Computed values

tetragonal UPoO [P4/nmm] by r²SCAN+rVV10 => m(U) 1.77 Bohr magnetons, m(Po) -0.09 Bohr magnetons, m(O) -0.05 Bohr magnetons
orthorhombic VNi<sub>3</sub>Se<sub>2</sub>S<sub>2</sub> [Cmm2] by r²SCAN => m(Se) 0.10 Bohr magnetons, m(S) 0.09 Bohr magnetons
tetragonal Pd<sub>6</sub>CoMg [P4/mmm] by r²SCAN => m(Co) 2.31 Bohr magnetons
tetragonal ZnMgYCa [P4mm] by r²SCAN => m(Y) 0.14 Bohr magnetons, m(Mg) 0.04 Bohr magnetons
tetragonal Pt<sub>9</sub>Fe<sub>2</sub>Mn [P4/mmm] by r²SCAN => m(Mn) 4.10 Bohr magnetons, m(Fe) 3.57 Bohr magnetons
cubic FeCaSrBaO<sub>6</sub> [F-43m] by r²SCAN+U => m(Fe) 2.56 Bohr magnetons, m(O) 0.17 Bohr magnetons
monoclinic NpCoCd<sub>2</sub>O<sub>6</sub> [P2<sub>1</sub>/c] by r²SCAN+U => m(Co) 2.57 Bohr magnetons, m(Np) 1.13 Bohr magnetons
tetragonal Rh<sub>2</sub>MnHf [P4/mmm] by r²SCAN => m(Hf) -0.08 Bohr magnetons, m(Mn) 4.07 Bohr magnetons, m(Rh) 0.40 Bohr magnetons